With r²SCAN+rVV10, we obtain for monoclinic germanium arsenide (C2/m, No. 12) (300 K) an upper cut-off frequency enclosing 50% of the integrated spectral thermal conductivity κ(ω) of 50 cm^-1 and an upper cut-off frequency enclosing 90% of the integrated spectral thermal conductivity κ(ω) of 107 cm^-1.

With r2SCAN meta-GGA, we obtain for kilchoanite (tricalcium disilicate) (600 K) an upper cut-off frequency enclosing 50% of the integrated spectral thermal conductivity κ(ω) of 64 cm^-1 and an upper cut-off frequency enclosing 90% of the integrated spectral thermal conductivity κ(ω) of 190 cm^-1.

With r2SCAN meta-GGA, we obtain for MnGaGe (P4/nmm, No. 129) (300 K) an upper cut-off frequency enclosing 50% of the integrated spectral thermal conductivity κ(ω) of 63 cm^-1 and an upper cut-off frequency enclosing 90% of the integrated spectral thermal conductivity κ(ω) of 164 cm^-1.

Calculations on MgGa2TeSe3 (P1) (at 300 K) with r²SCAN+rVV10 yield an upper cut-off frequency enclosing 50% of the integrated spectral thermal conductivity κ(ω) of 36 cm^-1 and an upper cut-off frequency enclosing 90% of the integrated spectral thermal conductivity κ(ω) of 80 cm^-1.

With r²SCAN+rVV10, we obtain for LaGaSe2 (Pm) (at 300 K) an upper cut-off frequency enclosing 50% of the integrated spectral thermal conductivity κ(ω) of 51 cm^-1 and an upper cut-off frequency enclosing 90% of the integrated spectral thermal conductivity κ(ω) of 113 cm^-1.

With r2SCAN meta-GGA, we obtain for Li2ZnGeO4 (lithium zinc germanate) (Pmn2_1, No. 31) (600 K) an upper cut-off frequency enclosing 50% of the integrated spectral thermal conductivity κ(ω) of 72 cm^-1 and an upper cut-off frequency enclosing 90% of the integrated spectral thermal conductivity κ(ω) of 181 cm^-1.

With r²SCAN+U, we obtain for AgZnFeF6 (P-31c) (at 300 K) an upper cut-off frequency enclosing 50% of the integrated spectral thermal conductivity κ(ω) of 43 cm^-1 and an upper cut-off frequency enclosing 90% of the integrated spectral thermal conductivity κ(ω) of 201 cm^-1.

With r2SCAN meta-GGA, we obtain for anti-Ruddlesden-Popper Na4OI2 (300 K) an upper cut-off frequency enclosing 50% of the integrated spectral thermal conductivity κ(ω) of 38 cm^-1 and an upper cut-off frequency enclosing 90% of the integrated spectral thermal conductivity κ(ω) of 188 cm^-1.

Calculations on AgAl5Se8 (P-42m, No. 111) (600 K) with r²SCAN+rVV10 yield an upper cut-off frequency enclosing 50% of the integrated spectral thermal conductivity κ(ω) of 53 cm^-1 and an upper cut-off frequency enclosing 90% of the integrated spectral thermal conductivity κ(ω) of 121 cm^-1.

Calculations on SrPbGeO4 (P2_12_12_1, No. 19) (600 K) with r2SCAN meta-GGA yield an upper cut-off frequency enclosing 50% of the integrated spectral thermal conductivity κ(ω) of 32 cm^-1 and an upper cut-off frequency enclosing 90% of the integrated spectral thermal conductivity κ(ω) of 163 cm^-1.

With r2SCAN meta-GGA, we obtain for PtIn6Si2O9 (Fm-3m) (at 300 K) an upper cut-off frequency enclosing 50% of the integrated spectral thermal conductivity κ(ω) of 48 cm^-1 and an upper cut-off frequency enclosing 90% of the integrated spectral thermal conductivity κ(ω) of 169 cm^-1.

Calculations on Ca3HfZr2N6 (C2/m) (at 600 K) with r2SCAN meta-GGA yield an upper cut-off frequency enclosing 50% of the integrated spectral thermal conductivity κ(ω) of 96 cm^-1 and an upper cut-off frequency enclosing 90% of the integrated spectral thermal conductivity κ(ω) of 334 cm^-1.

Calculations on Mg2Cd2TeSe3 (C2, No. 5) (300 K) with r²SCAN+rVV10 yield an upper cut-off frequency enclosing 50% of the integrated spectral thermal conductivity κ(ω) of 27 cm^-1 and an upper cut-off frequency enclosing 90% of the integrated spectral thermal conductivity κ(ω) of 68 cm^-1.

Calculations on Y(CN2)F (P21/m) (at 600 K) with r2SCAN meta-GGA yield an upper cut-off frequency enclosing 50% of the integrated spectral thermal conductivity κ(ω) of 81 cm^-1 and an upper cut-off frequency enclosing 90% of the integrated spectral thermal conductivity κ(ω) of 227 cm^-1.

Calculations on La2ZnPtO6 (P2_1/c, No. 14) (300 K) with r2SCAN meta-GGA yield an upper cut-off frequency enclosing 50% of the integrated spectral thermal conductivity κ(ω) of 53 cm^-1 and an upper cut-off frequency enclosing 90% of the integrated spectral thermal conductivity κ(ω) of 151 cm^-1.

With r2SCAN meta-GGA, we obtain for monoclinic Nb6C5 (C2/m, No. 12) (300 K) an upper cut-off frequency enclosing 50% of the integrated spectral thermal conductivity κ(ω) of 143 cm^-1 and an upper cut-off frequency enclosing 90% of the integrated spectral thermal conductivity κ(ω) of 218 cm^-1.

With r²SCAN+rVV10, we obtain for Ba3Sr2CaTe6 (C2/m, No. 12) (300 K) an upper cut-off frequency enclosing 50% of the integrated spectral thermal conductivity κ(ω) of 43 cm^-1 and an upper cut-off frequency enclosing 90% of the integrated spectral thermal conductivity κ(ω) of 85 cm^-1.

Calculations on luzonite-type InGa3N4 (600 K) with r2SCAN meta-GGA yield an upper cut-off frequency enclosing 50% of the integrated spectral thermal conductivity κ(ω) of 97 cm^-1 and an upper cut-off frequency enclosing 90% of the integrated spectral thermal conductivity κ(ω) of 204 cm^-1.

Calculations on spinel manganese ferrite (600 K) with r²SCAN+U yield an upper cut-off frequency enclosing 50% of the integrated spectral thermal conductivity κ(ω) of 64 cm^-1 and an upper cut-off frequency enclosing 90% of the integrated spectral thermal conductivity κ(ω) of 195 cm^-1.

Calculations on VW4Se10 (R3m, No. 160) (300 K) with r²SCAN+rVV10 yield an upper cut-off frequency enclosing 50% of the integrated spectral thermal conductivity κ(ω) of 74 cm^-1 and an upper cut-off frequency enclosing 90% of the integrated spectral thermal conductivity κ(ω) of 107 cm^-1.

With r²SCAN+U, we obtain for orthorhombic yttrium cobaltite (300 K) an upper cut-off frequency enclosing 50% of the integrated spectral thermal conductivity κ(ω) of 84 cm^-1 and an upper cut-off frequency enclosing 90% of the integrated spectral thermal conductivity κ(ω) of 250 cm^-1.

Calculations on BaLa2S4 (Pnma) (at 600 K) with r²SCAN+rVV10 yield an upper cut-off frequency enclosing 50% of the integrated spectral thermal conductivity κ(ω) of 41 cm^-1 and an upper cut-off frequency enclosing 90% of the integrated spectral thermal conductivity κ(ω) of 103 cm^-1.

Calculations on Y2Se2S (Immm) (at 300 K) with r²SCAN+rVV10 yield an upper cut-off frequency enclosing 50% of the integrated spectral thermal conductivity κ(ω) of 57 cm^-1 and an upper cut-off frequency enclosing 90% of the integrated spectral thermal conductivity κ(ω) of 132 cm^-1.

Calculations on Ho2O2Se (P-3m1) (at 600 K) with r2SCAN meta-GGA yield an upper cut-off frequency enclosing 50% of the integrated spectral thermal conductivity κ(ω) of 82 cm^-1 and an upper cut-off frequency enclosing 90% of the integrated spectral thermal conductivity κ(ω) of 142 cm^-1.